First-principles data

| Formula | Space group | Theory | Result |
|---|---|---|---|
| orthorhombic VMoIrAu | Pmmm, #47 | HSEsol | unit cell volume 57.15 Å³; number of atoms in the cell 4 |
| LaHfNbO5 | Pbca | DFT (r2SCAN) | unit cell volume 829.4 Å³; number of atoms in the cell 64; volume per atom 12.96 Å³ |
| Ge2H4O2SSe | Pc | PET-OMAD-S+D3(BJ) (machine-learned potential) | unit cell volume (Z = 2) 266.6 Å³ |
| Ca2CeIr | Cmcm | DFT-PBEsol | unit cell volume 463.6 Å³; number of atoms in the cell 16 |
| monoclinic Bi3Mn2O7 | P21, #4 | r2SCAN+U | unit cell volume 350.2 Å³; number of atoms in the cell 24 |
| Mg2SiO4 | Fddd | DFT (r2SCAN) | unit cell volume (56 atoms) 768.9 Å³ |
| monoclinic Cl6O7 | C2, #5 | r2SCAN+D4 | unit cell volume (26 atoms) 507.8 Å³; volume per atom 19.53 Å³ |
| hexagonal Ir5B4 | P63/mmc, #194 | DFT (r2SCAN) | unit cell volume 200.0 Å³; number of atoms in the cell 18 |
| orthorhombic YCo2Zn10 | Fmmm, #69 | DFT (r2SCAN) | unit cell volume 754.5 Å³; number of formula units Z 4 |
| orthorhombic TaNbFe | Fmmm, #69 | SevenNet-l3i5 (machine-learned potential) | unit cell volume (24 atoms) 382.6 Å³; volume per atom 15.94 Å³ |
| 4H-zinc sulphide | - | DFT-PBEsol | unit cell volume (8 atoms) 153.7 Å³ |
| orthorhombic ZrI2Cl | Cmcm, #63 | r2SCAN+rVV10 | unit cell volume (16 atoms) 555.0 Å³ |
| monoclinic Ce3LuTe2SeS | Pm, #6 | MACE-MPA-0 (machine-learned potential) | unit cell volume (Z = 1) 217.9 Å³ |
| tetragonal TiSnO4 | I-4m2, #119 | MACE-MPA-0 (machine-learned potential) | unit cell volume (12 atoms) 156.4 Å³ |
| tetragonal Zr4Hf4SiGe3 | I4mm, #107 | hybrid DFT (HSE06) | unit cell volume 475.2 Å³; number of formula units Z 2 |
| tetragonal BaMgAsF | P4/nmm, #129 | vdW-DF2 | unit cell volume (Z = 2) 200.1 Å³ |
| tetragonal CuInSn | P42/mmc, #131 | mBEEF | unit cell volume (6 atoms) 127.2 Å³ |
| monoclinic Ga4Al2N3Sb3 | Cm, #8 | DFT-PBEsol | unit cell volume (Z = 2) 434.7 Å³ |
| tetragonal SrNi4Sn2 | I4/mcm, #140 | SevenNet-l3i5 (machine-learned potential) | unit cell volume (Z = 4) 485.5 Å³ |
| orthorhombic ScHf2Ni4Ge4 | Immm, #71 | DFT (r2SCAN) | unit cell volume 325.4 Å³; number of atoms in the cell 22; volume per atom 14.79 Å³ |
| wurtzite cadmium telluride | P63mc, #186 | DFT (LDA) | unit cell volume 130.4 Å³; number of formula units Z 2; volume per atom 32.61 Å³ |
| orthorhombic PbAl2HfO6 | Imm2, #44 | DFT-PBEsol | unit cell volume (Z = 2) 208.6 Å³; volume per atom 10.43 Å³ |
| CuBS2 | I-42d | DFT (r2SCAN) | unit cell volume (16 atoms) 224.8 Å³ |
| tetragonal LaRh5Pd2Ga9 | I4mm, #107 | DFT (r2SCAN) | unit cell volume (34 atoms) 526.3 Å³; volume per atom 15.48 Å³ |